First-principles data

Formula, Space group, Method, Result
CrMn2O4, C2/c, r2SCAN+U, highest phonon frequency 684 cm-1; highest longitudinal phonon frequency at gamma 684 cm-1; mean phonon frequency 372 cm-1; Debye temperature of the mean phonon frequency 715 K; widest phonon gap 0 cm-1; zero point energy 69.3 meV/atom
BaNb2N4, Cc, r²SCAN, highest phonon frequency 927 cm-1; mean phonon frequency 362 cm-1; Debye temperature of the mean phonon frequency 694 K; widest phonon gap 120 cm-1; zero point energy 67.3 meV/atom; isochoric specific heat at 298 K 0.346 J/(g K)
Ge2LaO7Sc, C2, r²SCAN, highest phonon frequency 868 cm-1; highest longitudinal phonon frequency at gamma 862 cm-1; mean phonon frequency 376 cm-1; Debye temperature of the mean phonon frequency 721 K; widest phonon gap 120 cm-1; zero point energy 69.9 meV/atom
Ba2C2F3O6Y, Pbcn, r²SCAN, highest phonon frequency 1588 cm-1; highest longitudinal phonon frequency at gamma 1588 cm-1; mean phonon frequency 442 cm-1; Debye temperature of the mean phonon frequency 848 K; widest phonon gap 315 cm-1; zero point energy 82.2 meV/atom
Cs3Cr2Br9, P63/mmc, r2SCAN+U+rVV10, highest phonon frequency 293 cm-1; mean phonon frequency 113 cm-1; Debye temperature of the mean phonon frequency 217 K; widest phonon gap 74 cm-1; zero point energy 21.0 meV/atom; isochoric specific heat at 298 K 0.276 J/(g K)
Al2S4Sr, Fddd, r²SCAN, highest phonon frequency 530 cm-1; mean phonon frequency 252 cm-1; Debye temperature of the mean phonon frequency 483 K; widest phonon gap 36 cm-1; zero point energy 46.8 meV/atom; isochoric specific heat at 298 K 0.559 J/(g K)
Sc2Se3, R-3, r²SCAN, highest phonon frequency 313 cm-1; highest longitudinal phonon frequency at gamma 313 cm-1; mean phonon frequency 163 cm-1; Debye temperature of the mean phonon frequency 313 K; widest phonon gap 0 cm-1; zero point energy 30.4 meV/atom
NbS2Sn, P6_3/mmc, r²SCAN, highest phonon frequency 420 cm-1; mean phonon frequency 218 cm-1; Debye temperature of the mean phonon frequency 418 K; widest phonon gap 63 cm-1; zero point energy 40.5 meV/atom; isochoric specific heat at 298 K 0.323 J/(g K)